tetragonal intermetallic CaY2Ag2Au (I4mm) / HSE / conventional cell volume 584.8 Å³ / number of atoms in the cell 24
LaNiAuSn2 (P4/nmm) / r²SCAN / cell volume V (Z = 2) 219.8 Å³
monoclinic InGaBAlSb4 (Pm) / HSE / conventional cell volume (Z = 1) 219.8 Å³
monoclinic GeSiCSn (Cm) / r²SCAN / volume of the conventional unit cell (Z = 4) 293.4 Å³
tetragonal ditungsten boride (W2B) (I4/mcm) / PET-OMat-S (machine-learned potential) / unit cell volume 149.2 Å³ / number of atoms in the cell 12
orthorhombic scandium monogermanide (ScGe) (Cmcm) / BLYP / volume of the conventional unit cell (Z = 4) 162.3 Å³
orthorhombic ordered Cd0.5Hg0.5Te (Pmn21) / Stillinger-Weber (force field) / cell volume V (8 atoms) 270.7 Å³ / volume per atom 33.84 Å³
monoclinic MgWO6 (C2) / r²SCAN / unit cell volume 313.4 Å³ / number of formula units Z 2 / volume per atom 19.59 Å³
NiCo2O4 (Fd-3m) / GGA-PBEsol / cell volume V 506.1 Å³ / number of atoms in the cell 56
cubic intermetallic NbMo (Pm-3m) / SevenNet-l3i5 (machine-learned potential) / conventional cell volume (2 atoms) 34.14 Å³ / volume per atom 17.07 Å³
rhombohedral intermetallic CsNa2Bi (R-3m) / MS-PBEl / volume of the unit cell (hexagonal axes) 525.7 Å³ / number of formula units Z 3
hexagonal Mo2Tc2C3 (molybdenum technetium carbide) (P63/mmc) / r²SCAN / cell volume V (Z = 2) 150.6 Å³
triclinic Rb7LiHf22Te48 (rubidium lithium hafnium telluride) (P1) / r2SCAN+rVV10 / unit cell volume 2656 Å³ / number of atoms in the cell 78 / volume per atom 34.05 Å³
rhombohedral ordered CdSe0.75Te0.25 (R3m) / r²SCAN / volume of the unit cell (hexagonal axes, 24 atoms) 731.8 Å³ / volume per atom 30.49 Å³
γ-eucryptite (AlLiSiO4) / r²SCAN / cell volume 322.3 Å³ / number of formula units Z 4
trigonal Re2SSeTe2 (P3m1) / PBE+D3(BJ) / unit-cell volume (6 atoms) 122.7 Å³
hexagonal Hf10In3Sb3 (hafnium indium antimonide) (P-62m) / r2SCAN+rVV10 / cell volume V 344.0 Å³ / number of formula units Z 1 / volume per atom 21.50 Å³
Al2GaAs3 (R3) / PET-OMAD-S (machine-learned potential) / cell volume V (hexagonal axes, Z = 6) 822.9 Å³ / volume per atom 22.86 Å³
hexagonal close-packed magnesium metal / GGA-PBEsol / cell volume 44.99 Å³ / number of atoms in the cell 2 / volume per atom 22.50 Å³
monoclinic RaI2O6 (C2/c) / GGA-PBE / unit-cell volume (Z = 4) 752.8 Å³
Au5Pt (P-62m) / HSE / unit cell volume (6 atoms) 102.9 Å³
monoclinic Hg3In2Se6 (mercury indium selenide) (C2) / optB86b-vdW / cell volume V (22 atoms) 644.4 Å³
Ga4Se3S2 (C2/m) / DFT-LDA / cell volume (18 atoms) 349.2 Å³
tetragonal Mg2Pb2SeTe3 (P-4m2) / LAK / conventional cell volume 312.5 Å³ / number of formula units Z 1 / volume per atom 39.07 Å³